PtGeTe (P2₁3, #198) | r²SCAN+rVV10 | magnetic moment per formula unit 0.00 μB
V₆RuIr₅ (P2/m, #10) | r²SCAN | magnetic moment per formula unit 0.00 μB
wurtzite CdO (P6₃mc, #186) | r²SCAN | net moment per formula unit 0.00 μB
K₂NaSnF₈ (P2/m, #10) | r²SCAN | total magnetization per formula unit 1.00 Bohr magnetons
La₃Si₂ (P4/mbm, #127) | r²SCAN | total spin moment 0.66 μB/formula unit
Ga₁₆Al₁₆BiAs₃₁ (Fmm2, #42) | r²SCANh | net moment per formula unit 0.00 μB
K3SrPd (P-3m1) | r²SCAN+rVV10 | magnetic moment per formula unit 0.00 μB
Na₇LiSr₈Mn₈H₄₈ (Cm, #8) | r²SCAN (remark: the magnetic order is undecided) | total spin moment 12.00 μB/formula unit
CuFe₇C₂ (P4/mmm, #123) | AM05 (remark: another spin order may be lower) | total magnetic moment 13.45 μB/formula unit
V2Ir3Pt3 (Pm) | r²SCAN | net magnetisation 0.6 μB per formula unit
Hf₂TeSe (P6̄m2, #187) | r²SCAN | net magnetic moment 0.00 μB per formula unit
K₂HfF₆ (P3̄m1, #164) | r²SCAN | total magnetization per formula unit 0.00 Bohr magnetons
epsilon-Cu₃Sn (Pmmn, #59) | r²SCAN+rVV10 | magnetic moment 0.00 μB/formula unit
CuGaCr₂Se₆ (R3, #146) | HSEsol (remark: another spin order may be lower) | magnetic moment 4.52 μB per formula unit
Lu₁₂MnTa₃O₂₈ (C2, #5) | r²SCAN (remark: the magnetic order is undecided) | total spin moment 2.00 μB/formula unit
CaFe₂Cl₈ (C2/c, #15) | r²SCAN+U+rVV10 | net moment 0.00 μB/formula unit